Simulation summary

At the r²SCAN+rVV10 level, the (100) surface plane of CaCoSi in #129 (13.5 Å film) shows a work function of 3.5 eV.
At the r2SCAN level, the (10$\bar{1}$1) surface plane of Hf$_{2}$AlN in #166 (top layer Hf, then N) shows a work function of 4.0 eV.